Calculated properties

## Rb2Tm2ZrS6 in C2/m, #12
HSE06 results
remark: 4f levels left out
calculated lowest direct bandgap: 3.17 eV

## RbCuCdO2 in P2/c
HSE06 results
calculated lowest direct bandgap: 3.00 eV
calculated SOC-corrected band gap: 2.75 eV

## C6H2CdN2O4 in P21/c
HSE06 results
calculated lowest direct bandgap: 4.25 eV
calculated SOC-corrected band gap: 4.16 eV

## Cs3Sc3NpS8 in R-3m
r2SCAN+rVV10 results
calculated lowest direct bandgap: 1.04 eV
calculated SOC-corrected band gap: 1.27 eV

## Ra2AsI in R-3m, #166
HSE06 results
calculated lowest direct bandgap: 1.86 eV
calculated SOC-corrected band gap: 1.74 eV
calculated smallest same-k valence-to-conduction gap with SOC: 1.74 eV

## CsCu3O2 in P-3m1, #164
HSE06 results
calculated lowest direct bandgap: 2.93 eV

## Sr3PtGa10O20 in C2/m, #12
HSE06 results
calculated lowest direct bandgap: 4.11 eV
calculated SOC-corrected band gap: 3.72 eV
calculated smallest same-k valence-to-conduction gap with SOC: 3.91 eV

## LaB3O6 in P21/c, #14
HSE06 results
calculated lowest direct bandgap: 6.93 eV
calculated SOC-corrected band gap: 6.94 eV

## MnMo2F12 in P-1, #2
HSE06 results
calculated lowest direct bandgap: 2.34 eV

## YAuSe2 in Pmn21
r2SCAN+rVV10 results
calculated lowest direct bandgap: 1.65 eV
calculated SOC-corrected band gap: 1.30 eV

## Mg3MnO4 in Pmmm, #47
r2SCAN+U results
calculated lowest direct bandgap: 3.42 eV

## Ba2CeGaS5 in Cmc21
HSE06 results
calculated lowest direct bandgap: 2.11 eV

## YS2Br2 in P-1, #2
HSE06 results
calculated lowest direct bandgap: 2.45 eV
calculated SOC-corrected band gap: 2.39 eV

## HfZrSnO6 in P21/c, #14
r2SCAN+rVV10 results
calculated lowest direct bandgap: 2.64 eV

## CdZnMnTe3 in Imm2
HSE06 results
calculated lowest direct bandgap: 2.23 eV

## C12H12Cl2CoN2 in P-1, #2
r2SCAN+rVV10 results
calculated lowest direct bandgap: 2.04 eV